With r2SCAN with spin–orbit coupling, we obtain for Cu2 Se5 Sr2 Th1 (space group C2/m, monoclinic) a valence-band spin-splitting energy of 0.00 meV, a valence-band spin-splitting strength α$_{v}$ of 0.00 eV Å, a CB spin splitting of 0.00 meV and a spin-splitting parameter α of the conduction band of 0.00 eV Å.

Calculations on CH$_{3}$Cl (space group Cmc2$_{1}$, orthorhombic) with r2SCAN with spin–orbit coupling yield a valence-band spin-splitting energy of 11 meV and a CB spin splitting of 5 meV.